{"compound": "trigonal BaSr₃Cu₄", "space_group": "P3m1", "method": "r²SCAN+rVV10", "bandwidth of hyperbolic dispersion [eV]": 0.00, "average imaginary part of the interband relative permittivity (800–2500 nm)": 31}
{"compound": "monoclinic La₂CoInO₆", "space_group": "P2₁/c", "method": "r²SCAN+U", "root-mean-square displacement of La along one axis at 0 K [Å]": 0.033, "root-mean-square displacement of Co along one axis at 0 K [Å]": 0.033, "root-mean-square displacement of In along one axis at 0 K [Å]": 0.031, "root-mean-square displacement of O along one axis at 0 K [Å]": 0.057}